Calculated properties

We ran r²SCAN+rVV10 on a film of Pnnm ruthenium diantimonide (110) on Fd-3m germanium(110) and found that its work of separation per unit area is 1.46 J/m2, its shortest nearest-neighbour distance across the interface is 2.56 Å and its interfacial dipole is -0.229 eV.
When Cr2V5Zr (I4/mmm, no. 139) is calculated with DFT (LDA), the calculated VBM–CBM gap is 0.00 eV.
When a Nb3Ge2(1 0 0) slab (P4/mbm, no. 127) (6.8 Å thin film) is calculated with PET-OMat-S (machine-learned potential), the surface energy per unit area is 2.03 J/m2.
When RbPrBeF6 (P21/m) is calculated with DFT-r2SCAN, the effective electron mass at 7° to the [101] direction is 0.78 m_e, the effective mass of electrons along the crystallographic b axis is 0.87 m_e and the effective electron mass at 15° to the [10−1] direction is 1.1 m_e.